| Formula | Space group | Functional | Result |
|---|---|---|---|
| Ni3Sn | P63/mmc | PET-OMAD-S (machine-learned potential) | cell volume (Z = 2) 99.39 Å³; volume per atom 12.42 Å³ |
| C2NbPTa2 | Pm | GGA-PBEsol | cell volume (6 atoms) 81.74 Å³; volume per atom 13.62 Å³ |
| Ag2SnTe3 | Imm2 | HSE06 | cell volume 405.8 Å³; number of formula units Z 2 |
| Cd4MgS3Te2 | R3m | r²SCAN | cell volume (hexagonal axes) 862.7 Å³; number of formula units Z 3; volume per atom 28.76 Å³ |
| BSeTa | R-3m | r2SCAN+rVV10 | cell volume (hexagonal axes) 270.5 Å³; number of atoms in the cell 18 |
| AlGa4P4Sb | R3m | GFN1-xTB (tight binding) | cell volume (hexagonal axes) 696.9 Å³; number of formula units Z 3 |
| Ag2AlGaO4 | Pmma | r2SCAN+D3(BJ)-ATM | cell volume 182.6 Å³; number of atoms in the cell 16; volume per atom 11.41 Å³ |
| HfZr5Ga3N3 | Cm | GGA-PBEsol | cell volume (24 atoms) 376.2 Å³ |
| As2Ga4PSb | Cm | GGA-PBEsol | cell volume 374.2 Å³; number of formula units Z 2 |
| NiS5Sb2Zn | Pbcm | r2SCAN+rVV10 | cell volume 726.5 Å³; number of atoms in the cell 36 |
| corundum-type In2O3 | R-3c | LDA | cell volume (hexagonal axes) 369.1 Å³; number of formula units Z 6; volume per atom 12.30 Å³ |
| KO8P3 | C2/m | TPSS | cell volume 309.9 Å³; number of atoms in the cell 24; volume per atom 12.91 Å³ |
| Ge5Sb3 | Pm-3m | vdW-DF | cell volume (Z = 1) 208.7 Å³ |
| WN | Pm-3m | r²SCAN | cell volume (6 atoms) 68.95 Å³; volume per atom 11.49 Å³ |
| Mn2SeTe2 | P-3m1 | r2SCAN+rVV10 | cell volume (Z = 16) 1886 Å³ |
| MgPd14Ti | P4/mmm | r²SCAN | cell volume 239.0 Å³; number of atoms in the cell 16; volume per atom 14.94 Å³ |
| ClIn2LiS3 | P4332 | r2SCAN+rVV10 | cell volume (56 atoms) 1242 Å³; volume per atom 22.18 Å³ |
| NbRu2Zr | Fm-3m | GGA-PBEsol | cell volume 257.9 Å³; number of atoms in the cell 16; volume per atom 16.12 Å³ |
| Cu2NiPt | I-4m2 | EAM (force field) | cell volume (8 atoms) 93.69 Å³ |
| BeCu2I4 | I-42m | SevenNet-0 (machine-learned potential) | cell volume (14 atoms) 423.1 Å³ |
| L12 MnPt3 | Pm-3m | r2SCAN+rVV10 | cell volume (Z = 1) 59.38 Å³; volume per atom 14.85 Å³ |
| Ni2Pt | Cmcm | r2SCAN+rVV10 | cell volume (12 atoms) 145.8 Å³ |
| zinc-blende InP | F-43m | PET-OMAD-S (machine-learned potential) | cell volume 203.4 Å³; number of formula units Z 4 |
| Cs4AuBr3 | Cmmm | HSE06 | cell volume (Z = 2) 803.3 Å³ |